Simulation summary

We ran r²SCAN+rVV10 on monoclinic Y₆AsTe₅ in C2/m, #12 and found that its free-carrier plasma frequency is 2.89 eV, its RMS Fermi velocity is 4.36 ×10⁵ m/s, its ρ0λ product is 27.5 ×10⁻¹⁶ Ω m², its minimum plasma frequency is 2.48 eV, its maximum plasma frequency is 3.24 eV and its product of resistivity and electron mean free path along the most favourable axis is 22.5 ×10⁻¹⁶ Ω m².

When tetragonal K₂PaTaO₆ in P4mm, #99 is calculated with r2SCAN, the 3p orbital population per K atom (occupied states) is 6.0, the normalized first moment of the occupied K 3p projected density of states about the VBM is -11.65 eV, the 6d orbital population per Pa atom (occupied states) is 1.7, the normalized first moment of the occupied Pa 6d projected density of states about the VBM is -2.98 eV, the 5f orbital population per Pa atom (occupied states) is 1.5 and the normalized first moment of the occupied Pa 5f projected density of states about the VBM is -1.81 eV.

When hexagonal La₁₀Sn₃Bi₃ in P6̄2m, #189 is calculated with r2SCAN, the total magnetic moment per atom is 0.40 μB/atom.

When BaSnF4 in P4/nmm is calculated with HSE06+D3, the computed minimum direct band gap is 4.50 eV, the computed E_gap with SO coupling is 4.40 eV, the ρ is 5.46 g/cm3 and the E_hull (compound itself excluded from the hull) is -20 meV/atom. Measurements on it find a density of 5.15 g/cm³ (tetragonal, X-ray density).

We ran r²SCAN+rVV10 on monoclinic ordered InSe₀.₇₅S₀.₂₅ in Cm, #8 and found that its ρ is 5.27 g/cm3, its E_hull (compound itself excluded from the hull) is 6 meV/atom and its cohesive energy per atom is 3.38 eV atom⁻¹.

We ran r²SCAN+rVV10 with HSE06 band edges on NbTe₄(100) (P4/mcc) on a CdZnTe₂(100) (P4̄m2) [zincblende (110)] substrate (remark: this method failed a lab check: a barrier's change between two metals on one substrate) and found that its barrier height ΦBn is 1.45 eV and its barrier height ΦBp is 0.08 eV.

We ran rev-vdW-DF2 on monoclinic GePoTe in P2₁/m, #11 and found that its lattice parameter along the a axis is 6.128 angstrom, its unit-cell edge length b is 4.126 angstrom, its c lattice constant is 7.224 angstrom, its ρ is 7.545 g/cm3, its average nearest-neighbor distance is 2.825 angstrom and its conventional-cell β is 99.56 deg.

When monolayer Sb₂Te₃ stacked on monolayer SnS is calculated with r²SCAN+rVV10 with HSE06 band edges (remark: this method failed a lab check: barrier for holes), the barrier height for holes going from SnS to Sb₂Te₃ is -0.00408 eV.

We ran r²SCAN+rVV10 on monoclinic C₅H₄ClNO₂ in P2₁/c, #14 and found that its distance between the nearest hydrogen and oxygen atoms is 1.00 angstrom, its distance between the nearest hydrogen and nitrogen atoms is 1.05 angstrom, its distance between the nearest carbon and hydrogen atoms is 1.08 angstrom, its distance between the nearest carbon and oxygen atoms is 1.27 angstrom, its distance between the nearest carbon and nitrogen atoms is 1.35 angstrom and its distance between the nearest carbon and chlorine atoms is 1.71 angstrom.

When rhombohedral Pb₂Sn₂MgS₅ in R3m, #160 (at 4 GPa) is calculated with LDA, the density of states N(E) averaged over approximately EF ± 0.2 eV is 0.030 states/eV per atom.

We ran PET-OMat-S (machine-learned potential) on tetragonal Cr₂RhAu₅ in I4/mmm, #139 and found that its formation energy is 0.06 eV atom⁻¹.

When orthorhombic Cr₂TiO₅ in Cmcm, #63 (at 600 K) is calculated with r²SCAN+U, the wavenumber below which vibrational modes carry 50% of the heat current is 91 1/cm and the wavenumber below which vibrational modes carry 90% of the heat current is 285 1/cm.

We ran r²SCAN+U on monoclinic CaBi₂NiO₆ in P2₁/c, #14 and found that its splitting of the top two valence bands is 0.00 eV.

When Li2ZnGeS4 in Pna21 is calculated with r2SCAN, the bulk modulus B0 is 46 GPa.

When Zr3Se2Te4 in P-3m1 (-2.25% biaxial strain in the (0001) plane) is calculated with rVV10, the average volume per atom is 28.6 Å³ per atom.

We ran r2SCAN on Ba2GaNbO6 in P4/mmm (-0.8% uniaxial strain along [100]) and found that its strain energy is 0.685 meV/atom and its uniaxial stress (tension positive) is -2.076 GPa.